Simulation summary

compound & space group & case & theory & mean electron mass [m_e] & lab value \\
\hline
Ba4AsTe2I & I4/mmm & - & LDA & 0.29 & - \\
Mg3Hg2Zn3S8 & P3m1 & - & GGA-PBEsol & 0.16 & - \\
monoclinic MgZn$_2$Cl$_6$ & #12 & - & r²SCAN & 0.47 & - \\
gamma-In$_2$Se$_3$ & #169 & - & r²SCAN+rVV10 & 0.16 & In2Se3 (phase not stated): electron mass 0.24 m_e \\
orthorhombic K$_2$BeH$_4$ & #62 & - & r²SCAN & 0.81 & - \\
MgIn2SiO6 & R-3 & on the lattice of MgY2SiO6 & GGA-PBEsol & 0.28 & - \\
RbCdSbBr6 & P312 & - & r²SCAN+rVV10 & 1.10 & - \\
monoclinic Sr$_2$ScMoO$_6$ & #14 & - & r²SCAN+U & 0.89 & - \\
monoclinic CaC$_8$O$_4$F$_4$·4H$_2$O & #11 & - & r²SCAN+rVV10 & 7.10 & - \\
orthorhombic BaTiO$_3$ & - & +3.6% shear deformation between [001] and [010] & HISS+SOC & 0.78 & unstrained BaTiO3 (P4mm): electron mass 6.5 m_e \\
ZnCr2O7 & P21 & - & r²SCAN & 9.50 & - \\
BiHfSbO4S & P21/c & - & r²SCAN+rVV10, without spin-orbit coupling, over all directions & 0.33 & - \\
monoclinic RbUCl$_4$ & #15 & - & r²SCAN+U & 0.37 & - \\
orthorhombic FrMnInF$_6$ & #74 & - & r²SCAN+U & 0.55 & - \\
triclinic EuGeS$_3$ & #2 & - & r²SCAN+rVV10 & 1.70 & - \\
rhombohedral MgCdSeTe & #160 & - & MS0 & 0.15 & - \\
Sr2NiCmO6 & Fm-3m & - & r²SCAN+U & 0.80 & - \\
trigonal Al$_3$PAs$_2$ & #156 & - & TASK & 0.38 & - \\
hexagonal FrInTe$_2$ & #194 & - & WC & 0.07 & - \\
monoclinic LiNiO$_2$ & #12 & - & r²SCAN+U & 2.50 & - \\
triclinic Ba$_5$Mo$_2$N$_7$ & #2 & - & r²SCAN & 1.50 & - \\
triclinic CuGaIBr$_3$ & #1 & - & r²SCAN+rVV10 & 0.48 & - \\
monoclinic Na$_2$Mn(SeO$_4$)$_2$·2H$_2$O & #14 & - & r²SCAN+U & 0.55 & - \\
NaSc₂SbO₆ & R3 & - & LDA & 0.67 & - \\